With GGA-PBEsol, we obtain for cuprite-type Ag2O a unit cell volume of 104.3 Å³ and a number of atoms in the cell of 6. Calculations on W3TiN6 [P63/mcm] with r²SCAN yield a conventional cell volume (20 atoms) of 221.6 Å³. Calculations on Zn2Cd3Te4Se [Cm] with HSE yield a unit cell volume of 626.4 Å³ and a number of formula units Z of 2. Calculations on Al2Be12Mg3N12 [P-31m] with HSE yield a unit-cell volume (Z = 1) of 213.4 Å³. Calculations on TaHfC2 [P4/mmm] with PET-OMAD-S (machine-learned potential) yield a volume of the unit cell (4 atoms) of 46.00 Å³. With PET-OMat-S (machine-learned potential), we obtain for AlAu3Ag4Cu [Cm] a unit cell volume of 303.9 Å³ and a number of atoms in the cell of 18. With GGA-PBEsol, we obtain for BiNi2Y2Sb [R3m] a cell volume V (hexagonal axes, 18 atoms) of 380.5 Å³ and a volume per atom of 21.14 Å³. With PET-OMat-S (machine-learned potential), we obtain for Cd3SeTe2 [C222] a cell volume (12 atoms) of 363.9 Å³. Calculations on AuAgBa4O6 [Cmcm] with r²SCAN yield a volume of the unit cell of 881.3 Å³ and a number of formula units Z of 4. Calculations on ScAlN2 [R3m] with CHGNet 0.3.0 (machine-learned potential) yield a unit cell volume (hexagonal axes) of 151.0 Å³, a number of formula units Z of 3 and a volume per atom of 12.58 Å³. Calculations on ordered AgTa0.5Nb0.5O3 [R3] with MACE-MPA-0 (machine-learned potential) yield a cell volume V (hexagonal axes) of 380.4 Å³ and a number of atoms in the cell of 30. Calculations on Ti4O5 [I4/m] with r2SCAN+U yield a unit cell volume of 190.1 Å³, a number of atoms in the cell of 18 and a volume per atom of 10.56 Å³. Calculations on ordered HgS0.4Se0.4Te0.2 [R3m] with HSE yield a unit cell volume (hexagonal axes, 30 atoms) of 874.9 Å³. With r²SCAN, we obtain for ZnPtRh2 [C2/m] a conventional cell volume (8 atoms) of 112.0 Å³ and a volume per atom of 14.00 Å³. Calculations on Cd6BeTe7 [R3] with r²SCAN yield a unit cell volume (hexagonal axes) of 1389 Å³ and a number of formula units Z of 3. Calculations on LiAc2Si2O7 [P-421m] with r²SCAN yield a unit-cell volume of 345.4 Å³, a number of formula units Z of 2 and a volume per atom of 14.39 Å³. With PET-OMat-S (machine-learned potential), we obtain for Mg4TeSe3 [Pm-3m] a cell volume V of 179.6 Å³ and a number of formula units Z of 1. Calculations on Ge11Sn [P3m1] with GFN1-xTB (tight binding) yield a volume of the unit cell of 299.5 Å³ and a number of atoms in the cell of 12. Calculations on NiPtSi2 [Pmc21] with GGA-PBEsol yield a conventional cell volume of 106.6 Å³ and a number of formula units Z of 2. With PET-MAD-S 1.6 (machine-learned potential), we obtain for In3Pt2 [P-3m1] a unit-cell volume (5 atoms) of 100.6 Å³. With r²SCAN, we obtain for In2Al2AsBi3 [P-4m2] a unit cell volume (8 atoms) of 259.9 Å³. Calculations on SnPt5Pd6 [Cmmm] with r²SCAN yield a volume of the conventional unit cell of 368.9 Å³ and a number of formula units Z of 2. With GGA-PBEsol, we obtain for TaAg2CuSSe3 [Cm] a conventional cell volume of 408.3 Å³ and a number of atoms in the cell of 16. Calculations on Rb2KNa3As2 [Pn-3m] with r²SCAN yield a volume of the conventional unit cell of 453.3 Å³ and a number of formula units Z of 2. Calculations on WZr2O7 [I4/mcm] with r2SCAN+rVV10 yield a cell volume of 592.4 Å³ and a number of atoms in the cell of 40. Calculations on TiRh2Zn [P4/mmm] with LDA yield a unit cell volume of 53.48 Å³ and a number of formula units Z of 1. With r²SCAN, we obtain for Tc2Si [P21/m] a volume of the conventional unit cell (12 atoms) of 162.6 Å³. With GGA-PBEsol, we obtain for HgGa2Se2 [C2/m] a cell volume (10 atoms) of 263.2 Å³ and a volume per atom of 26.32 Å³. With r2SCAN+rVV10, we obtain for PbB2O3F2 [C2/m] a cell volume of 344.0 Å³ and a number of formula units Z of 4. With GGA-PBEsol, we obtain for WZr4 [I4/m] a unit cell volume of 206.9 Å³ and a number of atoms in the cell of 10. Calculations on MnZnO2 [Pna21] with r2SCAN+U yield a cell volume V (16 atoms) of 201.1 Å³ and a volume per atom of 12.57 Å³. Calculations on Heusler FeCo2Si with GGA-PBE yield a volume of the unit cell of 177.6 Å³ and a number of atoms in the cell of 16.